Calculated properties

When CdHg3STe3 (Amm2) is calculated with GAM, the cell volume V is 579.4 Å³, the number of formula units Z is 2 and the volume per atom is 36.21 Å³.
We ran MACE-MPA-0 (machine-learned potential) on NaBH4 (P42/nmc) and found that its unit cell volume (12 atoms) is 115.4 Å³ and its volume per atom is 9.617 Å³.
We ran r2SCAN on Li3MgPt2Ge2 (P-4m2) and found that its unit cell volume (Z = 1) is 113.8 Å³.
We ran PBEsol on Mg3SSe2 (P3m1) and found that its unit cell volume is 298.8 Å³ and its number of formula units Z is 2.
When AgZn2GaS2Se2 (Cm) is calculated with SevenNet-0+D3(BJ) (machine-learned potential), the cell volume V is 353.6 Å³ and the number of atoms in the cell is 16.
When Mn2Bi3 (R-3c) is calculated with r2SCAN, the volume of the unit cell (hexagonal axes) is 796.8 Å³ and the number of formula units Z is 6.
When CoNiH2 (P4/mmm) is calculated with PET-OMat-S (machine-learned potential), the volume of the conventional unit cell is 25.52 Å³ and the number of atoms in the cell is 4.
We ran LDA on Ta3NbO10 (Pm) and found that its unit cell volume is 232.8 Å³ and its number of formula units Z is 1.
When Li2HfGe2 (I4/mmm) is calculated with PBEsol, the cell volume is 158.8 Å³ and the number of atoms in the cell is 10.
When CsCu2Br3 (Cmcm) is calculated with PET-OMAD-S (machine-learned potential), the volume of the unit cell is 668.5 Å³ and the number of atoms in the cell is 24.
When Ba4Bi2O (I4/mmm) is calculated with r2SCAN, the unit cell volume (Z = 2) is 526.0 Å³.
We ran MACE-MPA-0 (machine-learned potential) on Pb4CGe3 (P-4m2) and found that its cell volume is 224.9 Å³ and its number of formula units Z is 1.